Simulation summary

CaO3Pt (P6322, No. 182) was studied in HSE06+BSE, where its spectral position of the lowest-energy bright exciton equals 3.498 eV.

Within r²SCANh, Ag8Al15Cu8S32Sb (P-4, No. 81) is found to have a calculated VBM–CBM gap of 2.07 eV.